{"compound": "Pr2(HPO3)3·H2O", "space_group": "P21/c", "system": "substitutional magnesium on the praseodymium site (MgPr), 4e Wyckoff site, (x, y, z) = (0.32, 0.08, 0.27)", "method": "r²SCAN with HSE06 band edges", "remark": "further charges may be stable; 4f levels left out", "transition level above valence band (0/-1) [eV]": 1.76, "transition level below conduction band (0/-1) [eV]": 5.67}
{"compound": "ZnAlAsO", "space_group": "Pca21", "method": "optPBE-vdW", "volume [Å³/atom]": 17.3}
{"compound": "BaSr8As6", "space_group": "R-3", "method": "r²SCAN+rVV10", "elastic constant (C15) [GPa]": 7.5}
{"compound": "BeAu2I3Br", "space_group": "Cm", "method": "DFT-PBEsol", "lowest optical phonon at the zone centre (negative if imaginary) [cm⁻¹]": 16.54}